DFT results

Experimentally, ClRb (Fm-3m) has a linear thermal expansion coefficient of 36 10⁻⁶/K (NaCl type), a Grüneisen parameter of 1.57 (NaCl structure, 298 K, thermodynamic), a heat capacity of 51.6 J/(mol K) (rock salt, 298 K) and a standard entropy of 96 J/(mol K) (cubic, 298 K). According to DFT (LDA), rock salt ClRb [#225] has a coefficient of linear expansion at 300 K averaged over the three principal axes of 28.65 ×10⁻⁶ K⁻¹, an average Grüneisen parameter at 300 K of 1.510, a Cp (300 K) of 50.68 J/(mol K) and an absolute entropy at 298.15 K of 90.28 J/(mol K).